First-principles data

[r2SCAN+U] CoMgSr3O6 (C2/c): magnetization M = 0.1 μ_B/atom
[PBEsol] WMoCo (P3m1): magnetization M = 0.3 μ_B/atom
[HSE06] chromium monophosphide (I41md), on the lattice of VP: magnetization M = 0.8 μ_B/atom
[r2SCAN] Ni4KSb12 (Im-3): magnetization M = 0.0 μ_B/atom
[r2SCAN0] CeHf7O16 (Fm-3m): magnetization M = 0.0 μ_B/atom
[r2SCAN] GaZnCu2Si2P3S3 (P31): magnetization M = 0.0 μ_B/atom
[r2SCAN] MgRuSi (P4/nmm): magnetization M = 0.0 μ_B/atom
[r2SCAN] ScMnB4 (Pbam): magnetization M = 0.0 μ_B/atom
[r2SCAN+rVV10] RhHg3Cu8Si4Te8Se8 (C2): magnetization M = 0.0 μ_B/atom
[r2SCAN+U] Ba2FeUO6 (Fm-3m): magnetization M = 0.6 μ_B/atom
[r2SCAN] Ni4Zr3As4 (Immm): magnetization M = 0.0 μ_B/atom
[r2SCAN+U] beta-BFO: magnetization M = 0.0 μ_B/atom; vs expt.: BiFeO3 (perovskite): saturation moment per atom = 0.01 μB (in a saturating field, 5 K, weak ferromagnetism of canted antiferromagnet, epitaxial film, SQUID magnetometry)
[r2SCAN+rVV10] ZrSe2S (P21/m): magnetization M = 0.0 μ_B/atom
[PBEsol+SOC] Cu2PdNi5 (I4/mmm): magnetization M = 0.3 μ_B/atom
[r2SCAN] BaPt2SnSb (P21/m): magnetization M = 0.0 μ_B/atom
[r2SCAN] Ni4GdAs2 (P42/mnm): magnetization M = 0.0 μ_B/atom